## amorphous 45.6SnO$_{2}$-43.3ZnO-11.1Ga$_{2}$O$_{3}$ (mol%)
r2SCAN+rVV10 results
remark: a learned potential made the glass
density (d): 6.049 g/cm³
Young's modulus: 115.725 GPa
average cation coordination number: 5.015
mean bond length ⟨d⟩: 2.008 angstrom
per-atom formation energy: -1.752 eV/atom

## Ag$_{2}$AlBSe$_{4}$ (space group I$\bar{4}$)
DFT-r2SCAN results
theoretical density: 5.411 g/cm³
mean nearest-neighbour distance: 2.266 angstrom
cell length a: 5.870 angstrom
cell length c: 10.14 angstrom
average distance from the Al site to its 4 nearest neighbors: 2.404 angstrom

## amorphous Hf56Ta23Y21 oxide
r2SCAN+rVV10 results
remark: a learned potential made the glass
density (d): 8.228 g/cm³
Young's modulus: 127.523 GPa
average cation coordination number: 6.357
mean bond length ⟨d⟩: 2.125 angstrom
per-atom formation energy: -3.592 eV/atom

## a-Si$_{19}$Ge$_{16}$Se$_{65}$
r2SCAN+rVV10 results
remark: a learned potential made the glass
density (d): 3.667 g/cm³
Young's modulus: 13.523 GPa
mean coordination number: 2.683
mean bond length ⟨d⟩: 2.332 angstrom
per-atom formation energy: -0.312 eV/atom